Computed values

crystal; symmetry; system; method; result
Fe₃Ti₅; Cmmm; -; MACE-MPA-0 (machine-learned potential); volume 13.8 Å³/atom
Mg₆YLa; R-3m; -; r2SCAN; "shear modulus 28.5 GPa; Young's modulus 69.2 GPa; Poisson ratio 0.21; density 3.05 g/cm³; hydrostatic bulk modulus 40.2 GPa; universal anisotropy index 1.1"
LiFeF6; R-3; -; LDA; "elastic constant C44 33.09 GPa; largest spin moment on one atom 2.215 μB; Poisson's ratio (Hill average) 0.251; longitudinal speed of sound in a polycrystal 4.582 km/s; transverse speed of sound in a polycrystal 2.643 km/s; elastic Debye temperature 405.3 K"
HgSnBi2; P42/mmc; -; r2SCAN; "density 10.61 g/cm³; mean distance to the nearest neighbour 3.347 Å; lattice constant a 7.311 Å; lattice constant c 8.636 Å"
AuMgF₅; P-1; T/K = 300; r2SCAN; "lattice thermal conductivity (a) 5.1 W/(m K); lattice thermal conductivity (b) 4.6 W/(m K); lattice thermal conductivity (c) 4.6 W/(m K)"
Fe2PtAl3; P4/mmm; -; PET-OMat-S (machine-learned potential); bulk modulus 175 GPa
RaCl₄; C2/m; -; r²SCAN+rVV10; electron effective mass 2.80 m_e
SnHgCa₂; Fm-3m; -; LDA; "onset of strong absorption (10 per μm) 0.295 eV; reflectance at 589 nm 59.45 %; refractive index at 589 nm 2.160; extinction coefficient at 589 nm 3.365; refractive index at 193 nm 0.881; extinction coefficient at 193 nm 1.271"